Simulation summary

Q: What does r2SCAN+rVV10 give for C24H18Cl4Mn2N12 (space group P-1)?
A: The total magnetic moment is 0.00 μB/formula unit.

Task: estimate the r2SCAN meta-GGA result for AgPbTeI (space group P3m1).
Answer: total magnetic moment 0.00 μB/formula unit